Simulation summary

formula	symmetry	functional	result
orthorhombic LaRu2C2	Fddd	r2SCAN	unit-cell volume 564.4 Å³; number of atoms in the cell 40; volume per atom 14.11 Å³
orthorhombic CuAlSeS	Pmc2_1	r2SCAN+rVV10	unit-cell volume (Z = 2) 157.9 Å³
triclinic Cd4MgSeTe4	P1	HSE06	unit-cell volume 335.6 Å³; number of formula units Z 1
tetragonal NaLi2BN2	I4mm	r2SCAN	unit-cell volume 126.8 Å³; number of formula units Z 2